DFT results

[PBEsol+DMFT] Ta4CoP [P4/mcc], (101) surface, 5.7 Å film: γ = 12.906 mJ/(mol K²)
[PET-OMAD-S (machine-learned potential)] GaPSSe3 [P1]: lowest q = 0 optical phonon frequency ν_opt (minus sign if imaginary) = 49.28 cm⁻¹, orientation-averaged linear thermal expansion coefficient α_L(300 K) = 25.90 ppm/°C, Grüneisen constant γ at 300 K = 0.932, constant-pressure heat capacity at 300 K = 138.54 J/(mol K), standard entropy at 298.15 K = 207.84 J/(mol K)
[r²SCAN+U+rVV10] RbLiMn2I8 (rubidium lithium manganese iodide) [No. 147]: energy above hull (E_hull) = 139 meV/atom, D(E_F) = 0.60 per eV per atom, γ_bare = 17.2 mJ/(mol K²), mass per unit volume = 4.47 g/cm3, ΔH_f (incl. SOC) = -0.816 eV atom⁻¹
[r²SCAN+U+rVV10] FeC2O4·2H2O [No. 15]: 50 K vibrational entropy = 14 J/(mol K), 100 K vibrational entropy = 47 J/(mol K), 200 K vibrational entropy = 117 J/(mol K), 298 K vibrational entropy = 177 J/(mol K), 600 K vibrational entropy = 318 J/(mol K), 1000 K vibrational entropy = 447 J/(mol K)
[PBEsol+DMFT] (100)-oriented ThCr2Si2-type HoFe2Si2 surface [No. 139], 3.9 Å film: γ = 62.55 mJ/(mol K²)
[r²SCAN+rVV10] La4IrS3 [I4/mmm]: energy above hull (E_hull) = 42 meV/atom, cohesive energy E_c = 6.21 eV atom⁻¹, D(E_F) = 1.04 per eV per atom, γ_bare = 19.68 mJ/(mol K²), mass per unit volume = 6.74 g/cm3, ΔH_f (incl. SOC) = -1.993 eV atom⁻¹
[r2SCAN] intermetallic MgPt2Zn6 [No. 12]: energy above hull (E_hull) = 32 meV/atom, cohesive energy E_c = 2.86 eV atom⁻¹, D(E_F) = 0.22 per eV per atom, γ_bare = 4.59 mJ/(mol K²), mass per unit volume = 10.4 g/cm3, ΔH_f (incl. SOC) = -0.409 eV atom⁻¹
[PET-OMAD-S (machine-learned potential)] ScVB4 [P6/mmm]: standard entropy at 298.15 K = 64.20 J/(mol K)
[PBEsol+DMFT] Co4Al3Ge [P4/mmm], -2% biaxial strain in the (001) plane: γ = 23.464 mJ/(mol K²)
[PET-OMAD-S (machine-learned potential)] TaWAs2 (tantalum tungsten arsenide) [No. 44]: lowest q = 0 optical phonon frequency ν_opt (minus sign if imaginary) = 116.0 cm⁻¹, orientation-averaged linear thermal expansion coefficient α_L(300 K) = 6.877 ppm/°C, Grüneisen constant γ at 300 K = 1.694, constant-pressure heat capacity at 300 K = 93.76 J/(mol K), standard entropy at 298.15 K = 126.36 J/(mol K)
[r²SCAN+rVV10] Sr2CaLaTe4 (strontium calcium lanthanum telluride) [No. 10]: energy above hull (E_hull) = 36 meV/atom, cohesive energy E_c = 4.47 eV atom⁻¹, D(E_F) = 0.30 per eV per atom, γ_bare = 5.68 mJ/(mol K²), mass per unit volume = 5.17 g/cm3, ΔH_f (incl. SOC) = -1.919 eV atom⁻¹
[r2SCAN] intermetallic Pt5ZnAl2 [No. 65]: energy above hull (E_hull) = 4 meV/atom, cohesive energy E_c = 5.47 eV atom⁻¹, D(E_F) = 0.14 per eV per atom, γ_bare = 2.72 mJ/(mol K²), mass per unit volume = 15.7 g/cm3, ΔH_f (incl. SOC) = -0.801 eV atom⁻¹
[r2SCAN] intermetallic Sc3Ni2CuZn3 [No. 189]: energy above hull (E_hull) = 15 meV/atom, cohesive energy E_c = 3.72 eV atom⁻¹, D(E_F) = 0.73 per eV per atom, γ_bare = 15.48 mJ/(mol K²), mass per unit volume = 6.09 g/cm3
[r²SCAN+rVV10] Ca4BiSbN [No. 107]: energy above hull (E_hull) = 64 meV/atom, cohesive energy E_c = 3.87 eV atom⁻¹, D(E_F) = 0.40 per eV per atom, γ_bare = 6.65 mJ/(mol K²), mass per unit volume = 4.57 g/cm3, ΔH_f (incl. SOC) = -1.168 eV atom⁻¹
[r2SCAN] intermetallic Ca2Cu3Ga4 [No. 69]: energy above hull (E_hull) = 124 meV/atom, cohesive energy E_c = 3.30 eV atom⁻¹, D(E_F) = 0.44 per eV per atom, γ_bare = 9.27 mJ/(mol K²), mass per unit volume = 5.68 g/cm3
[r2SCAN] Sc2Ir5Si3 [Cmc21]: energy above hull (E_hull) = 61 meV/atom, cohesive energy E_c = 6.74 eV atom⁻¹, D(E_F) = 0.20 per eV per atom, γ_bare = 4.8 mJ/(mol K²), mass per unit volume = 12.66 g/cm3, ΔH_f (incl. SOC) = -0.953 eV atom⁻¹
[r2SCAN] KNaGeO3 [No. 33]: 50 K vibrational entropy = 12.0 J/(mol K), 100 K vibrational entropy = 43.2 J/(mol K), 200 K vibrational entropy = 100.8 J/(mol K), 298 K vibrational entropy = 145.2 J/(mol K), 600 K vibrational entropy = 237.0 J/(mol K), 1000 K vibrational entropy = 310.2 J/(mol K)
[r²SCAN+rVV10] a-As0.49S0.32Ge0.19 (remark: a learned potential made the glass): vibrational contribution to the entropy at 300 K = 4.14 k_B per atom, vibrational zero-point energy = 34.7 meV/atom
[r2SCAN] intermetallic CuAuGa2 [No. 44]: energy above hull (E_hull) = 111 meV/atom, cohesive energy E_c = 3.32 eV atom⁻¹, D(E_F) = 0.26 per eV per atom, γ_bare = 2.40 mJ/(mol K²), mass per unit volume = 10.35 g/cm3, ΔH_f (incl. SOC) = -0.083 eV atom⁻¹
[r2SCAN] Zr5Ge2Te2 [No. 64]: energy above hull (E_hull) = 31 meV/atom, cohesive energy E_c = 5.46 eV atom⁻¹, D(E_F) = 0.39 per eV per atom, γ_bare = 8.28 mJ/(mol K²), mass per unit volume = 7.38 g/cm3, ΔH_f (incl. SOC) = -0.925 eV atom⁻¹
[PBEsol+DMFT] NbB12 [Fm-3m]: γ = 4.41 mJ/(mol K²)
[r2SCAN] Ca3Co2Cu2P4 (calcium cobalt copper phosphide) [No. 164]: energy above hull (E_hull) = 78 meV/atom, cohesive energy E_c = 4.22 eV atom⁻¹, D(E_F) = 0.46 per eV per atom, γ_bare = 11.9 mJ/(mol K²), mass per unit volume = 4.27 g/cm3
[PBEsol+DMFT] TiRuO4 [P21/c], (001) surface, 4.9 Å film: γ = 14.646 mJ/(mol K²)
[PBEsol+DMFT] intermetallic V2FeCo3 [No. 5], +1.5% biaxial strain in the (001) plane: γ = 52.818 mJ/(mol K²)